At the a calculation of the electrons' pair interaction (RPA screening on LDA's bands, with Morel-Anderson retardation) level, MoPt2 (Immm) shows a renormalised Coulomb pseudopotential (phonon energy 25 meV) of 0.10.